First-principles data

Crystal	Space group	Theory	Result
TiNi₂Cu	Fm3̄m	DFT-PBEsol	volume of the conventional unit cell (16 atoms) 188.6 Å³
LiCuAg₃Zn₄	Imm2	HISS	volume of the conventional unit cell 272.8 Å³; number of atoms in the cell 18; volume per atom 15.15 Å³